Computed values

Calculations on Ti6Ga2C (I4/mmm) (on the lattice of V6Ga2C) with DFT (r2SCAN) yield a density of states N(E) averaged over approximately E_F ± 0.2 eV of 0.881 states/eV per atom.